DFT results

Q: What does r2SCAN give for the (010) surface of Fe2C in Pbcm (7.3 Å film)?
A: The calculated E_g is 0.00 eV.

Q: What does r2SCAN give for the (10-10) surface of BaBi2O6 in P-31m (ending in half a plane of BaO2 over Bi)?
A: The Δz of surface O (positive away from the slab center) is -0.01 angstrom and the Δz of surface Ba (positive away from the slab center) is -0.22 angstrom.

Q: What does PET-OMat-S (machine-learned potential) give for Ba₂PdCuAl₆ in No. 166?
A: The lowest zone-center optical phonon frequency (negative if imaginary) is 48.36 cm-1.

Task: estimate the r2SCAN+rVV10 result for Sc₃Ni₄Ge₄ in No. 71.
Answer: V/N 14.8 Å³ per atom